Calculated properties

At the r²SCAN+U level, Co(VO)2(PO4)2·4H2O [P-1] shows an elastic tensor component C11 of 163 GPa, an elastic tensor component C12 of 54.8 GPa, an elastic tensor component C13 of 41.5 GPa, an elastic tensor component C22 of 163 GPa, an elastic tensor component C23 of 41.4 GPa and an elastic tensor component C33 of 127 GPa.

According to DFT-r2SCAN, Hf₂PdZr₂ [C2/m] has an elastic tensor component C11 of 161 GPa, an elastic tensor component C12 of 90.1 GPa, an elastic tensor component C13 of 81.7 GPa, an elastic tensor component C22 of 189 GPa, an elastic tensor component C23 of 92.9 GPa and an elastic tensor component C33 of 179 GPa.

At the DFT-r2SCAN level, Mn₂S₈Ti₃ [C2/m] shows an elastic tensor component C46 of 6.5 GPa.

At the DFT-r2SCAN level, B₆Ba₂H₄O₁₃ [P2₁] shows an elastic tensor component C46 of 12.0 GPa.